1. Cs2CeI4Br2 (C2/m): r2SCAN+rVV10 minimum Ce–Br interatomic distance 2.76 angstrom, minimum Ce–I interatomic distance 3.02 angstrom, minimum Cs–Br interatomic distance 3.71 angstrom